DFT results

1. Sc2InAlN4 (P3m1, #156): DFT (PBEsol) lowest optical phonon at the zone centre (negative if imaginary) 83.70 cm⁻¹, mean electronic relative permittivity 6.452, mean lattice thermal conductivity at 300 K 33.07 W/(m K), lattice thermal conductivity across the c axis at 300 K 39.71 W/(m K), lattice thermal conductivity along the c axis at 300 K 19.80 W/(m K), mean lattice thermal conductivity at 300 K with a single isotope of each element 33.13 W/(m K)
2. GeBi2Te4 (R-3m, #166), +1.5% uniaxial strain along [1-100]: rVV10 lowest optical phonon at the zone centre (negative if imaginary) -32.01 cm⁻¹
3. TiHfTaGe6 (P2), at 1.5 GPa: DFT (r2SCAN) lowest optical phonon at the zone centre (negative if imaginary) 84.84 cm⁻¹
4. SbTe3 (P4/mmm): PET-MAD-S 1.6 (machine-learned potential) lowest optical phonon at the zone centre (negative if imaginary) -40.76 cm⁻¹
5. Ta2Ge (I4/mmm, #139): SOGGA lowest optical phonon at the zone centre (negative if imaginary) 166.7 cm⁻¹
6. Ca2ScAuO6 (Fm-3m): DFT (PBEsol) lowest optical phonon at the zone centre (negative if imaginary) -227.7 cm⁻¹, mean electronic relative permittivity 5.723, long-wavelength refractive index (mean over directions) 2.392, birefringence (extraordinary less ordinary index) 0.000
7. 4H-SiC (P63mc, #186), -1% biaxial strain in the (11-20) plane: DFT (PBEsol) lowest optical phonon at the zone centre (negative if imaginary) 186.6 cm⁻¹, mean lattice thermal conductivity at 300 K 460.9 W/(m K), lattice thermal conductivity across the c axis at 300 K 492.8 W/(m K), lattice thermal conductivity along the c axis at 300 K 396.9 W/(m K), mean lattice thermal conductivity at 300 K with a single isotope of each element 522.2 W/(m K); vs lab value: SiC (4H, P63mc): thermal conductivity 4.9 W/(cm K) (very high purity, lightly n-type), thermal conductivity 4.8 W/(cm K) (single crystal, 5e+15 carriers per cm³, in the basal plane, 298 K, n-type, steady-state temperature difference); unstrained SiC (4H, P63mc): thermal conductivity 345 W/(m K) (single crystal, along c, 300 K, semi-insulating)
8. HfMnAu4 (P4/mmm, #123), at 16 GPa: DFT (PBEsol) lowest optical phonon at the zone centre (negative if imaginary) 69.05 cm⁻¹